formula; functional; remark; calculated Eg(bottom layer) [eV]; calculated Eg(top layer) [eV]
CaI₂/PdS₂ vdW heterojunction; HSE06 with r²SCAN's spin-orbit shift; -; 2.21; 4.65
HfS₂/PtSTe vdW heterojunction; HSE06 with r²SCAN's spin-orbit shift; unreliable, as it has next to no gap; 1.23; 2.01
WS₂/MoTe₂ vdW heterojunction; HSE06 with r²SCAN's spin-orbit shift; -; 1.37; 2.04
BiOBr/MoS₂ vdW heterojunction; HSE06 with r²SCAN's spin-orbit shift; -; 2.07; 3.08
W₀.₇₅Mo₀.₂₅Se₂/InSe vdW heterojunction; HSE06 with r²SCAN's spin-orbit shift; -; 2.39; 1.74
BiI₃/GeSe vdW heterojunction; HSE06 with r²SCAN's spin-orbit shift; -; 1.819; 2.164
MoO₃/WSeS vdW heterojunction; HSE06 with r²SCAN's spin-orbit shift; unreliable, as it has next to no gap; 1.90; 3.04
PdSe₂/MoSSe vdW heterojunction; HSE06 with r²SCAN's spin-orbit shift; -; 1.94; 2.25